Within r2SCAN, Li₄PdH₄ [R3̄m] is found to have a total magnetic moment per atom of 0.0 Bohr magnetons per atom.

PbTiO₄ [P2/c] was studied in r2SCAN, where its total magnetic moment per atom equals 0.0 Bohr magnetons per atom.

lithium dititanate [P2/m] was studied in LDA, where its total magnetic moment per atom equals 0.0 Bohr magnetons per atom.

Within PW91, TiCu [P4/mmm] (on the lattice of TiAl) (remark: doubtful) is found to have a total magnetic moment per atom of 0.0 Bohr magnetons per atom.

Within r2SCAN, Rb2NaAlP2 [Ibam] is found to have a total magnetic moment per atom of 0.0 Bohr magnetons per atom.

Within r2SCAN, Na₂BaVTe₄ [P4̄2₁c] is found to have a total magnetic moment per atom of 0.1 Bohr magnetons per atom.

Within r2SCAN+rVV10, DyInS₃ [R32] (remark: 4f moments left out) is found to have a total magnetic moment per atom of 0.0 Bohr magnetons per atom.

Within r2SCAN, TlLuSe₂ [P6₃/mmc] is found to have a total magnetic moment per atom of 0.0 Bohr magnetons per atom.